Calculated properties

formula, space group, method, result
Sr₄Se₂BrCl₃, Cm, DFT-PBEsol, cell volume V 604.9 Å³; number of formula units Z 2
ZnCu₂Cl₄, Pmn2₁, DFT (r2SCAN), cell volume V 304.1 Å³; number of atoms in the cell 14
Mg₄SSeTe₂, P3m1, DFT-PBEsol, cell volume V 228.2 Å³; number of formula units Z 1
Ni₃Lu₄Si₃I, P-6m2, DFT (r2SCAN), cell volume V (Z = 1) 213.9 Å³
Cs₂TeSe₃, Cm, r2SCAN+rVV10, cell volume V 465.0 Å³; number of formula units Z 2
beta1-SiNi₃, -, SevenNet-l3i5 (machine-learned potential), cell volume V 42.75 Å³; number of formula units Z 1
Zn2SnSiP4, I-4, PET-OMat-S (machine-learned potential), cell volume V 339.2 Å³; number of formula units Z 2
wurtzite InP, P63mc, GFN1-xTB (tight binding), cell volume V (Z = 2) 106.8 Å³; volume per atom 26.70 Å³
La4SbAs3, Pm-3m, DFT-PBEsol, cell volume V (8 atoms) 238.6 Å³
In₂ScYN₄, I4/mmm, SevenNet-l3i5 (machine-learned potential), cell volume V 210.6 Å³; number of atoms in the cell 16; volume per atom 13.16 Å³
gamma'-MoC, -, DFT-PBEsol, cell volume V (Z = 4) 81.80 Å³
Mn₂TiB₆, R-3m, DFT-PBE, "cell volume V (hexagonal axes, Z = 3) 214.7 Å³"
Sr3W2O9, R-3m, PBEsol+D3(BJ), cell volume V (hexagonal axes) 518.7 Å³; number of atoms in the cell 42
Li6UO6, R-3, hybrid DFT (HSE06), "cell volume V (hexagonal axes, Z = 3) 443.3 Å³"
ZnNaP, P4/nmm, PET-OMAD-S (machine-learned potential), cell volume V 110.2 Å³; number of atoms in the cell 6
SrNiPdGeSi, Pma2, hybrid DFT (HSE06), cell volume V (Z = 4) 356.8 Å³
hexagonal Pt₂Si, -, DFT (r2SCAN), cell volume V (9 atoms) 131.4 Å³
Co₃Li₇O₁₀, C2/m, r2SCAN+U, cell volume V 320.8 Å³; number of formula units Z 2
MgLiCl₃, P-31m, r2SCAN+rVV10, cell volume V (Z = 2) 222.7 Å³
Ga₂CuAuTeSe₃, Cm, DFT (r2SCAN), cell volume V 392.0 Å³; number of formula units Z 2
Mo₄Se₃, R-3m, DFT (LDA), cell volume V (hexagonal axes) 349.5 Å³; number of atoms in the cell 21
Ag₃Ba₄Ge₂₀, Pm-3n, DFT (r2SCAN), cell volume V (54 atoms) 1287 Å³
PtWV₆, I4/mmm, hybrid DFT (HSE06), cell volume V 215.1 Å³; number of formula units Z 2
ZrCa₆S₈, Fm-3m, DFT-PBEsol, cell volume V (60 atoms) 1399 Å³